{"compound": "D022 NbAl3", "space_group": "I4/mmm", "method": "DFT (r2SCAN)", "magnetic moment per formula unit [μB]": 0.00}
{"compound": "BiSb2Te", "space_group": "R3m", "method": "r2SCAN+rVV10", "net moment [μB/formula unit]": 0.00}